DFT results

At the optPBE-vdW level, Ni$_{2}$FeY$_{3}$ (space group P4/mmm, tetragonal) shows a volume of the conventional unit cell of 114.9 Å³, a number of atoms in the cell of 6 and a volume per atom of 19.14 Å³. According to PBEsol, SnGeSi$_{4}$O$_{12}$ (space group C222, orthorhombic) has a cell volume V of 553.9 Å³ and a number of formula units Z of 2. At the r2SCAN level, Al$_{3}$Ir$_{4}$Mg (space group P4/mmm, tetragonal) shows a cell volume (8 atoms) of 109.5 Å³. According to r2SCAN+rVV10, HPO3 (space group P21/c) has a unit-cell volume (20 atoms) of 220.0 Å³ and a volume per atom of 11.00 Å³. At the HSE06 level, YAu3Ge (space group P4mm) shows a volume of the unit cell of 101.9 Å³ and a number of atoms in the cell of 5. At the PET-OMat-S (machine-learned potential) level, AlGa$_{2}$Fe$_{9}$ (space group I4/mmm, tetragonal) shows a unit cell volume of 284.0 Å³, a number of atoms in the cell of 24 and a volume per atom of 11.83 Å³. According to LDA, TiSn$_{2}$Se$_{6}$ (space group R$\bar{3}$, rhombohedral) (remark: doubtful: it relaxed to a cell whose proportions differ from the given one's by over 8%) has a unit cell volume (hexagonal axes) of 625.6 Å³, a number of atoms in the cell of 27 and a volume per atom of 23.17 Å³. According to PBE, niggliite (SnPt) has a unit-cell volume of 83.31 Å³ and a number of formula units Z of 2. At the PET-OMAD-S (machine-learned potential) level, Al$_{8}$Ir (space group I4/mmm, tetragonal) shows a conventional cell volume (18 atoms) of 275.0 Å³. According to rVV10, CsCl-type ScRu has a unit cell volume (2 atoms) of 33.50 Å³. At the r2SCAN level, Zn$_{5}$MgS$_{4}$Se$_{2}$ (space group P3m1, trigonal) shows a unit cell volume (Z = 1) of 253.5 Å³. According to SG4, CdZn4STe4 (space group Imm2) has a volume of the conventional unit cell of 542.0 Å³ and a number of atoms in the cell of 20. At the r2SCAN level, Ag$_{2}$MgY$_{3}$ (space group P4/mmm, tetragonal) shows a volume of the conventional unit cell of 150.8 Å³ and a number of formula units Z of 1. According to PBEsol, Ga$_{3}$InPSb$_{2}$As (space group Pmm2, orthorhombic) has a unit cell volume of 209.7 Å³, a number of formula units Z of 1 and a volume per atom of 26.22 Å³. At the HSE06 level, Ag$_{2}$SrSe$_{2}$ (space group I4/mmm, tetragonal) shows a unit cell volume (10 atoms) of 237.3 Å³. At the r2SCAN level, AuCaF$_{5}$ (space group P$\bar{1}$, triclinic) shows a volume of the conventional unit cell of 118.7 Å³ and a number of formula units Z of 1.